{"formula": "In3PtSr2", "sg": "Cm", "case": "spin-orbit: if heavy", "xc": "the Boltzmann equation for a metal (r2SCAN, scaled by Ziman's formula, with PBEsol's spin-orbit correction)", "phonon-limited resistivity at 77 K from the Ziman formula (r2SCAN, including any spin-orbit correction) [μΩ-cm]": 7.46}